Computed values

crystal	symmetry	method	result
tetragonal Ni$_{2}$PdZr	P4/mmm	r²SCAN	electrons per atom (filled shells, Zr 4d) 3.1; band centre from the Fermi level (filled shells, Zr 4d) -3.92 eV; electrons per atom (filled shells, Ni 3d) 8.9; band centre from the Fermi level (filled shells, Ni 3d) -2.62 eV; electrons per atom (filled shells, Pd 4d) 9.2; band centre from the Fermi level (filled shells, Pd 4d) -4.69 eV
hexagonal CaIn$_{6}$Mg	P$\bar{6}$m2	r²SCAN	electrons per atom (filled shells, In 5s) 1.3; band centre from the Fermi level (filled shells, In 5s) -4.97 eV; electrons per atom (filled shells, In 5p) 2.1; band centre from the Fermi level (filled shells, In 5p) -3.11 eV
Tl3I2Br	Immm	r²SCAN+rVV10	electrons per atom (filled shells, Tl 6s) 2.0; band centre from the valence band top (filled shells, Tl 6s) -4.20 eV; electrons per atom (filled shells, Tl 6p) 0.9; electrons per atom (filled shells, I 5p) 5.2; band centre from the valence band top (filled shells, I 5p) -1.73 eV; electrons per atom (filled shells, Br 4p) 5.4
Dy6Co2Al	Immm	r²SCAN	electrons per atom (filled shells, Dy 5d) 2.1; band centre from the Fermi level (filled shells, Dy 5d) -1.51 eV; electrons per atom (filled shells, Co 3d) 7.9; band centre from the Fermi level (filled shells, Co 3d) -1.64 eV; electrons per atom (filled shells, Al 3p) 2.5; band centre from the Fermi level (filled shells, Al 3p) -1.65 eV
tetragonal AuCo$_{2}$Pd$_{9}$	P4/mmm	r²SCAN	electrons per atom (filled shells, Co 3d) 7.5; band centre from the Fermi level (filled shells, Co 3d) -2.80 eV; electrons per atom (filled shells, Pd 4d) 9.3; band centre from the Fermi level (filled shells, Pd 4d) -2.66 eV; electrons per atom (filled shells, Au 5d) 9.7; band centre from the Fermi level (filled shells, Au 5d) -4.11 eV
monoclinic Bi$_{6}$CoO$_{16}$S$_{2}$	C2	r²SCAN+U	electrons per atom (filled shells, Bi 6s) 1.7; band centre from the valence band top (filled shells, Bi 6s) -8.59 eV; electrons per atom (filled shells, Bi 6p) 1.3; band centre from the valence band top (filled shells, Bi 6p) -3.88 eV; electrons per atom (filled shells, Co 3d) 7.2; band centre from the valence band top (filled shells, Co 3d) -2.76 eV
tetragonal In$_{4}$PtSc$_{5}$	P4/mmm	r²SCAN	electrons per atom (filled shells, Sc 3d) 1.8; band centre from the Fermi level (filled shells, Sc 3d) -1.86 eV; electrons per atom (filled shells, Pt 5d) 9.0; band centre from the Fermi level (filled shells, Pt 5d) -4.06 eV; electrons per atom (filled shells, In 5s) 1.2; band centre from the Fermi level (filled shells, In 5s) -5.91 eV
orthorhombic B$_{6}$Ta$_{4}$Ti	Cmmm	r²SCAN	electrons per atom (filled shells, Ti 3d) 2.8; band centre from the Fermi level (filled shells, Ti 3d) -3.21 eV; electrons per atom (filled shells, Ta 5d) 3.9; band centre from the Fermi level (filled shells, Ta 5d) -3.54 eV; electrons per atom (filled shells, B 2p) 2.6; band centre from the Fermi level (filled shells, B 2p) -5.10 eV
orthorhombic CoGe$_{6}$Y$_{2}$	Amm2	r²SCAN	electrons per atom (filled shells, Y 4d) 2.2; band centre from the Fermi level (filled shells, Y 4d) -2.63 eV; electrons per atom (filled shells, Co 3d) 8.0; band centre from the Fermi level (filled shells, Co 3d) -1.55 eV; electrons per atom (filled shells, Ge 4s) 1.4; band centre from the Fermi level (filled shells, Ge 4s) -8.54 eV
Ac(SeO3)Cl	Pnma	r²SCAN	electrons per atom (filled shells, Ac 6d) 1.1; band centre from the valence band top (filled shells, Ac 6d) -2.40 eV; electrons per atom (filled shells, Ac 5f) 0.4; band centre from the valence band top (filled shells, Ac 5f) -1.82 eV; electrons per atom (filled shells, Se 4p) 2.1; band centre from the valence band top (filled shells, Se 4p) -4.38 eV
orthorhombic CoPTe	Pca2$_{1}$	r²SCAN	electrons per atom (filled shells, Te 5p) 4.0; band centre from the valence band top (filled shells, Te 5p) -3.85 eV
Au4ZnGa2	R-3m	r²SCAN	electrons per atom (filled shells, Ga 4p) 2.6; band centre from the Fermi level (filled shells, Ga 4p) -4.12 eV
monoclinic HfNa$_{2}$SnTe$_{4}$	P2/m	r²SCAN+rVV10	electrons per atom (filled shells, Te 5p) 4.7; band centre from the Fermi level (filled shells, Te 5p) -2.96 eV
PbSe3	Pnma	r²SCAN+rVV10	electrons per atom (filled shells, Pb 6s) 1.9; band centre from the Fermi level (filled shells, Pb 6s) -8.09 eV; electrons per atom (filled shells, Pb 6p) 1.6; electrons per atom (filled shells, Se 4p) 4.2; band centre from the Fermi level (filled shells, Se 4p) -3.55 eV
SrAu6Zn6	Immm	r²SCAN	electrons per atom (filled shells, Au 5d) 9.8; band centre from the Fermi level (filled shells, Au 5d) -4.76 eV; electrons per atom (filled shells, Zn 3d) 10; band centre from the Fermi level (filled shells, Zn 3d) -7.80 eV
Sc2TiPd3	Cmmm	r²SCAN	electrons per atom (filled shells, Sc 3d) 1.7; band centre from the Fermi level (filled shells, Sc 3d) -2.26 eV; electrons per atom (filled shells, Ti 3d) 2.8; band centre from the Fermi level (filled shells, Ti 3d) -2.37 eV; electrons per atom (filled shells, Pd 4d) 9.2; band centre from the Fermi level (filled shells, Pd 4d) -3.80 eV